Computed values

## Fe$_5$AlSi$_4$ [P4/mmm]
r2SCAN meta-GGA results
free-carrier plasma frequency: 4.02 eV
Fermi-surface rms average of v$_F$: 5.83 ×10⁵ m/s
ρ$_{0λ}$ product: 19.1 ×10⁻¹⁶ Ω m²
minimum plasma frequency: 3.20 eV
maximum Drude plasma frequency: 4.38 eV
ρλ along the most favorable axis: 16.3 ×10⁻¹⁶ Ω m²

## Nb$_3$V$_8$Al [P3m1]
r2SCAN meta-GGA results
free-carrier plasma frequency: 2.65 eV
Fermi-surface rms average of v$_F$: 1.83 ×10⁵ m/s
ρ$_{0λ}$ product: 14.3 ×10⁻¹⁶ Ω m²
minimum plasma frequency: 1.51 eV
maximum Drude plasma frequency: 3.07 eV
ρλ along the most favorable axis: 11.0 ×10⁻¹⁶ Ω m²

## Rb2MgGaSb2 [Ibam]
r²SCAN+rVV10 results
free-carrier plasma frequency: 2.33 eV
Fermi-surface rms average of v$_F$: 7.52 ×10⁵ m/s
ρ$_{0λ}$ product: 68.6 ×10⁻¹⁶ Ω m²
minimum plasma frequency: 0.08 eV
maximum Drude plasma frequency: 3.22 eV
ρλ along the most favorable axis: 35.9 ×10⁻¹⁶ Ω m²

## SrRh$_2$B$_2$ [I4/mmm]
r2SCAN meta-GGA results
free-carrier plasma frequency: 2.34 eV
Fermi-surface rms average of v$_F$: 5.21 ×10⁵ m/s
ρ$_{0λ}$ product: 49.2 ×10⁻¹⁶ Ω m²
minimum plasma frequency: 1.78 eV
maximum Drude plasma frequency: 2.58 eV
ρλ along the most favorable axis: 42.4 ×10⁻¹⁶ Ω m²

## CuCrTaS4 [Imma]
r2SCAN meta-GGA results
free-carrier plasma frequency: 2.25 eV
Fermi-surface rms average of v$_F$: 3.31 ×10⁵ m/s
ρ$_{0λ}$ product: 34.6 ×10⁻¹⁶ Ω m²
minimum plasma frequency: 1.78 eV
maximum Drude plasma frequency: 2.91 eV
ρλ along the most favorable axis: 23.2 ×10⁻¹⁶ Ω m²

## V6CoIr5 [C2/m]
r2SCAN meta-GGA results
free-carrier plasma frequency: 2.93 eV
Fermi-surface rms average of v$_F$: 2.95 ×10⁵ m/s
ρ$_{0λ}$ product: 18.4 ×10⁻¹⁶ Ω m²
minimum plasma frequency: 1.92 eV
maximum Drude plasma frequency: 3.93 eV
ρλ along the most favorable axis: 10.2 ×10⁻¹⁶ Ω m²

## Au$_5$GaSn [P4/mmm]
r2SCAN meta-GGA results
free-carrier plasma frequency: 7.01 eV
Fermi-surface rms average of v$_F$: 10.3 ×10⁵ m/s
ρ$_{0λ}$ product: 10.7 ×10⁻¹⁶ Ω m²
minimum plasma frequency: 6.81 eV
maximum Drude plasma frequency: 7.12 eV
ρλ along the most favorable axis: 10.5 ×10⁻¹⁶ Ω m²

## Ir2PtZn8 [Cmmm]
r2SCAN meta-GGA results
free-carrier plasma frequency: 4.62 eV
Fermi-surface rms average of v$_F$: 5.51 ×10⁵ m/s
ρ$_{0λ}$ product: 13.7 ×10⁻¹⁶ Ω m²
minimum plasma frequency: 3.84 eV
maximum Drude plasma frequency: 5.67 eV
ρλ along the most favorable axis: 8.89 ×10⁻¹⁶ Ω m²

## La2Rh5Ga2Sn [P4/mbm]
r2SCAN meta-GGA results
free-carrier plasma frequency: 3.18 eV
Fermi-surface rms average of v$_F$: 4.91 ×10⁵ m/s
ρ$_{0λ}$ product: 25.6 ×10⁻¹⁶ Ω m²
minimum plasma frequency: 2.30 eV
maximum Drude plasma frequency: 4.43 eV
ρλ along the most favorable axis: 13.7 ×10⁻¹⁶ Ω m²

## LaZn$_7$ [Immm]
r2SCAN meta-GGA results
free-carrier plasma frequency: 5.49 eV
Fermi-surface rms average of v$_F$: 7.44 ×10⁵ m/s
ρ$_{0λ}$ product: 13.6 ×10⁻¹⁶ Ω m²
minimum plasma frequency: 4.85 eV
maximum Drude plasma frequency: 5.86 eV
ρλ along the most favorable axis: 11.8 ×10⁻¹⁶ Ω m²

## Y$_6$AgIn [I4/mmm]
r2SCAN meta-GGA results
free-carrier plasma frequency: 1.93 eV
Fermi-surface rms average of v$_F$: 2.71 ×10⁵ m/s
ρ$_{0λ}$ product: 39.6 ×10⁻¹⁶ Ω m²
minimum plasma frequency: 0.66 eV
maximum Drude plasma frequency: 2.32 eV
ρλ along the most favorable axis: 27.7 ×10⁻¹⁶ Ω m²

## LaMg$_6$Ge$_2$ [P4/mmm]
r2SCAN meta-GGA results
free-carrier plasma frequency: 3.76 eV
Fermi-surface rms average of v$_F$: 6.32 ×10⁵ m/s
ρ$_{0λ}$ product: 24.2 ×10⁻¹⁶ Ω m²
minimum plasma frequency: 3.63 eV
maximum Drude plasma frequency: 4.01 eV
ρλ along the most favorable axis: 21.2 ×10⁻¹⁶ Ω m²

## Zr$_2$Pd$_3$Al [P6$_3$/mmc]
r2SCAN meta-GGA results
free-carrier plasma frequency: 3.29 eV
Fermi-surface rms average of v$_F$: 3.39 ×10⁵ m/s
ρ$_{0λ}$ product: 17.0 ×10⁻¹⁶ Ω m²
minimum plasma frequency: 2.75 eV
maximum Drude plasma frequency: 4.17 eV
ρλ along the most favorable axis: 11.5 ×10⁻¹⁶ Ω m²

## YbPtAl [Pnma]
r2SCAN meta-GGA results
free-carrier plasma frequency: 3.09 eV
Fermi-surface rms average of v$_F$: 2.74 ×10⁵ m/s
ρ$_{0λ}$ product: 15.5 ×10⁻¹⁶ Ω m²
minimum plasma frequency: 1.98 eV
maximum Drude plasma frequency: 3.83 eV
ρλ along the most favorable axis: 9.79 ×10⁻¹⁶ Ω m²

## Pr$_3$Al$_4$Si$_6$ [P$\bar{3}$m1]
r2SCAN meta-GGA results
free-carrier plasma frequency: 3.69 eV
Fermi-surface rms average of v$_F$: 6.40 ×10⁵ m/s
ρ$_{0λ}$ product: 25.5 ×10⁻¹⁶ Ω m²
minimum plasma frequency: 1.38 eV
maximum Drude plasma frequency: 4.41 eV
ρλ along the most favorable axis: 18.3 ×10⁻¹⁶ Ω m²

## CaRhBi2 [P4/nmm]
r²SCAN+rVV10 results
free-carrier plasma frequency: 5.88 eV
Fermi-surface rms average of v$_F$: 8.73 ×10⁵ m/s
ρ$_{0λ}$ product: 14.8 ×10⁻¹⁶ Ω m²
minimum plasma frequency: 1.73 eV
maximum Drude plasma frequency: 7.10 eV
ρλ along the most favorable axis: 10.5 ×10⁻¹⁶ Ω m²

## YbPd$_5$Ga$_2$ [I4/mmm]
r2SCAN meta-GGA results
free-carrier plasma frequency: 3.62 eV
Fermi-surface rms average of v$_F$: 2.58 ×10⁵ m/s
ρ$_{0λ}$ product: 15.9 ×10⁻¹⁶ Ω m²
minimum plasma frequency: 3.26 eV
maximum Drude plasma frequency: 3.79 eV
ρλ along the most favorable axis: 15.2 ×10⁻¹⁶ Ω m²

## Ca$_2$Pt$_4$InSb$_3$ [P$\bar{4}$m2]
r2SCAN meta-GGA results
free-carrier plasma frequency: 4.71 eV
Fermi-surface rms average of v$_F$: 6.42 ×10⁵ m/s
ρ$_{0λ}$ product: 14.7 ×10⁻¹⁶ Ω m²
minimum plasma frequency: 4.33 eV
maximum Drude plasma frequency: 4.89 eV
ρλ along the most favorable axis: 13.4 ×10⁻¹⁶ Ω m²

## HfAu$_8$ [I4/mmm]
r2SCAN meta-GGA results
free-carrier plasma frequency: 4.77 eV
Fermi-surface rms average of v$_F$: 6.12 ×10⁵ m/s
ρ$_{0λ}$ product: 14.2 ×10⁻¹⁶ Ω m²
minimum plasma frequency: 4.61 eV
maximum Drude plasma frequency: 5.05 eV
ρλ along the most favorable axis: 12.6 ×10⁻¹⁶ Ω m²

## Ca$_2$Ni$_3$PdSn$_4$ [P$\bar{4}$m2]
r2SCAN meta-GGA results
free-carrier plasma frequency: 4.72 eV
Fermi-surface rms average of v$_F$: 5.96 ×10⁵ m/s
ρ$_{0λ}$ product: 13.5 ×10⁻¹⁶ Ω m²
minimum plasma frequency: 3.61 eV
maximum Drude plasma frequency: 5.19 eV
ρλ along the most favorable axis: 10.7 ×10⁻¹⁶ Ω m²

## CuMgRhO$_4$ [Imma]
r²SCAN+U results
free-carrier plasma frequency: 1.41 eV
Fermi-surface rms average of v$_F$: 1.80 ×10⁵ m/s
ρ$_{0λ}$ product: 46.2 ×10⁻¹⁶ Ω m²
minimum plasma frequency: 1.04 eV
maximum Drude plasma frequency: 1.93 eV
ρλ along the most favorable axis: 25.2 ×10⁻¹⁶ Ω m²

## BaMgCu$_2$Si$_2$ [P$\bar{3}$m1]
r2SCAN meta-GGA results
free-carrier plasma frequency: 4.50 eV
Fermi-surface rms average of v$_F$: 5.49 ×10⁵ m/s
ρ$_{0λ}$ product: 14.4 ×10⁻¹⁶ Ω m²
minimum plasma frequency: 3.64 eV
maximum Drude plasma frequency: 4.87 eV
ρλ along the most favorable axis: 12.6 ×10⁻¹⁶ Ω m²

## La$_2$ScPt$_4$Ge$_3$ [P$\bar{4}$m2]
r2SCAN meta-GGA results
free-carrier plasma frequency: 3.35 eV
Fermi-surface rms average of v$_F$: 3.23 ×10⁵ m/s
ρ$_{0λ}$ product: 16.5 ×10⁻¹⁶ Ω m²
minimum plasma frequency: 2.78 eV
maximum Drude plasma frequency: 3.60 eV
ρλ along the most favorable axis: 14.0 ×10⁻¹⁶ Ω m²

## SrCu6Si2 [P4/mmm]
r2SCAN meta-GGA results
free-carrier plasma frequency: 5.41 eV
Fermi-surface rms average of v$_F$: 7.63 ×10⁵ m/s
ρ$_{0λ}$ product: 13.1 ×10⁻¹⁶ Ω m²
minimum plasma frequency: 4.73 eV
maximum Drude plasma frequency: 5.72 eV
ρλ along the most favorable axis: 11.7 ×10⁻¹⁶ Ω m²

## MnFeCo$_2$ [Imm2]
r2SCAN meta-GGA results
free-carrier plasma frequency: 5.58 eV
Fermi-surface rms average of v$_F$: 5.99 ×10⁵ m/s
ρ$_{0λ}$ product: 11.4 ×10⁻¹⁶ Ω m²
minimum plasma frequency: 4.93 eV
maximum Drude plasma frequency: 6.02 eV
ρλ along the most favorable axis: 9.26 ×10⁻¹⁶ Ω m²

## Zr$_4$CoAu [P4/mcc]
r2SCAN meta-GGA results
free-carrier plasma frequency: 1.97 eV
Fermi-surface rms average of v$_F$: 1.78 ×10⁵ m/s
ρ$_{0λ}$ product: 24.8 ×10⁻¹⁶ Ω m²
minimum plasma frequency: 1.88 eV
maximum Drude plasma frequency: 2.15 eV
ρλ along the most favorable axis: 21.6 ×10⁻¹⁶ Ω m²

## La$_4$AsPTe$_2$ [P2/m]
r²SCAN+rVV10 results
free-carrier plasma frequency: 3.36 eV
Fermi-surface rms average of v$_F$: 5.47 ×10⁵ m/s
ρ$_{0λ}$ product: 24.9 ×10⁻¹⁶ Ω m²
minimum plasma frequency: 2.84 eV
maximum Drude plasma frequency: 3.66 eV
ρλ along the most favorable axis: 21.4 ×10⁻¹⁶ Ω m²

## Ba$_2$Au$_7$Ga [P$\bar{4}$m2]
r2SCAN meta-GGA results
free-carrier plasma frequency: 4.15 eV
Fermi-surface rms average of v$_F$: 7.18 ×10⁵ m/s
ρ$_{0λ}$ product: 21.1 ×10⁻¹⁶ Ω m²
minimum plasma frequency: 2.72 eV
maximum Drude plasma frequency: 4.70 eV
ρλ along the most favorable axis: 16.5 ×10⁻¹⁶ Ω m²

## SrRhAlSi$_2$ [I$\bar{4}$m2]
r2SCAN meta-GGA results
free-carrier plasma frequency: 3.89 eV
Fermi-surface rms average of v$_F$: 6.30 ×10⁵ m/s
ρ$_{0λ}$ product: 21.3 ×10⁻¹⁶ Ω m²
minimum plasma frequency: 2.84 eV
maximum Drude plasma frequency: 4.31 eV
ρλ along the most favorable axis: 17.5 ×10⁻¹⁶ Ω m²

## Ca$_3$Ni$_2$Si$_3$ [Cmcm]
r2SCAN meta-GGA results
free-carrier plasma frequency: 3.66 eV
Fermi-surface rms average of v$_F$: 4.17 ×10⁵ m/s
ρ$_{0λ}$ product: 16.7 ×10⁻¹⁶ Ω m²
minimum plasma frequency: 2.38 eV
maximum Drude plasma frequency: 4.80 eV
ρλ along the most favorable axis: 10.1 ×10⁻¹⁶ Ω m²

## La2MgIn5 [I4/mmm]
r2SCAN meta-GGA results
free-carrier plasma frequency: 4.62 eV
Fermi-surface rms average of v$_F$: 7.15 ×10⁵ m/s
ρ$_{0λ}$ product: 17.8 ×10⁻¹⁶ Ω m²
minimum plasma frequency: 4.46 eV
maximum Drude plasma frequency: 4.70 eV
ρλ along the most favorable axis: 17.1 ×10⁻¹⁶ Ω m²

## MnNi$_2$Ge$_3$ [Cmmm]
r2SCAN meta-GGA results
free-carrier plasma frequency: 4.05 eV
Fermi-surface rms average of v$_F$: 4.07 ×10⁵ m/s
ρ$_{0λ}$ product: 13.8 ×10⁻¹⁶ Ω m²
minimum plasma frequency: 2.24 eV
maximum Drude plasma frequency: 6.04 eV
ρλ along the most favorable axis: 6.88 ×10⁻¹⁶ Ω m²